Simulation summary

compound & symmetry & functional & result \\
\hline
FeIr$_3$ & I4/mmm & r2SCAN + spin-orbit coupling & magnetocrystalline anisotropy K -13.2 MJ/m³; anisotropy energy E$_{ani}$ -4.5 meV per magnetic atom; spin magnetization 0.74 T \\
V2FeNiIr2Al2 & P-4m2 & r2SCAN + spin-orbit coupling & magnetocrystalline anisotropy K 0.78 MJ/m³; anisotropy energy E$_{ani}$ 0.13 meV per magnetic atom; dimensionless magnetic hardness (κ) 4.86; spin magnetization 0.20 T \\
Rh$_2$FeSi & I4/mmm & r2SCAN + spin-orbit coupling & magnetocrystalline anisotropy K -1.78 MJ/m³; anisotropy energy E$_{ani}$ -0.57 meV per magnetic atom; spin magnetization 0.92 T \\
TiNi$_2$Pt$_9$ & P4/mmm & r2SCAN + spin-orbit coupling & magnetocrystalline anisotropy K 0.87 MJ/m³; anisotropy energy E$_{ani}$ 0.47 meV per magnetic atom \\